DFT results

Ca3Cd2In [Cmmm, No. 65] | r²SCAN | nearest neighbours (Ca–Cd) 3.30 Å | nearest neighbours (Ca–In) 3.31 Å
Sr2EuMoO6 [C2/m] | r²SCAN | nearest neighbours (Mo–O) 1.95 Å | nearest neighbours (Eu–O) 2.32 Å | nearest neighbours (Sr–O) 2.51 Å
AlCuMg3PdY3 [P-6, No. 174] | r²SCAN | nearest neighbours (Mg–Cu) 2.70 Å | nearest neighbours (Mg–Al) 2.94 Å | nearest neighbours (Y–Pd) 2.96 Å
Br3ClI4Rb8 [R-3m, No. 166] | r2SCAN+rVV10 | nearest neighbours (Rb–Cl) 3.38 Å | nearest neighbours (Rb–Br) 3.43 Å | nearest neighbours (Rb–I) 3.60 Å